Simulation summary

According to r2SCAN+rVV10, rubidium cadmium chloride (RbCdCl3) (P4/mmm, #123) has a formation energy with respect to competing phases of 52 meV per atom.
According to r²SCAN, titanium nickel phosphide (TiNiP) (Pnma, #62) has a formation energy with respect to competing phases of -111 meV per atom and a D(E_F) of 0.62 per eV per atom.
At the r²SCAN level, intermetallic LiMgIn (P3m1, #156) shows a formation energy with respect to competing phases of 44 meV per atom and a D(E_F) of 0.25 per eV per atom.
At the r2SCAN+U level, Lu3Ni2TaO9 (P21/c) shows a formation energy with respect to competing phases of 42 meV per atom.